Calculated properties

* Fe₃Se₄ (space group No. 2): DFT (r2SCAN) density of states at the Fermi level 0.31 per eV per atom
* Y₆SnSe₄ (space group No. 63): r2SCAN+rVV10 density of states at the Fermi level 0.58 per eV per atom
* YNi₆Si₄ (space group No. 187): DFT (r2SCAN) density of states at the Fermi level 0.50 per eV per atom
* NbV₂Ru (space group No. 225): DFT (r2SCAN) density of states at the Fermi level 0.50 per eV per atom
* Nb2Rh5Si (space group Pbam): DFT (r2SCAN) density of states at the Fermi level 0.77 per eV per atom
* EuAgScS₃ (space group No. 12): DFT (r2SCAN) density of states at the Fermi level 0.25 per eV per atom
* Y2Rh3AuGe4 (space group P-4m2): DFT (r2SCAN) density of states at the Fermi level 0.52 per eV per atom
* Ni₈PtSi₄B₂ (space group No. 121): DFT (r2SCAN) density of states at the Fermi level 0.34 per eV per atom
* La₃Ru₃Ga (space group No. 63): DFT (r2SCAN) density of states at the Fermi level 0.60 per eV per atom
* TiO (space group No. 187): r2SCAN+U density of states at the Fermi level 0.015 per eV per atom
* Pd₄InBi (space group No. 12): DFT (r2SCAN) density of states at the Fermi level 0.41 per eV per atom
* Au2ZrSn (space group P4/mmm): DFT (r2SCAN) density of states at the Fermi level 0.56 per eV per atom
* Sc3B4 (space group Immm): DFT (r2SCAN) density of states at the Fermi level 0.41 per eV per atom
* HfCrCo (space group No. 74): DFT (r2SCAN) density of states at the Fermi level 0.69 per eV per atom
* Ag₂AlF₆ (space group No. 14): DFT (r2SCAN) density of states at the Fermi level 0.19 per eV per atom
* Y₂Pd₆As₃ (space group No. 189): DFT (r2SCAN) density of states at the Fermi level 0.38 per eV per atom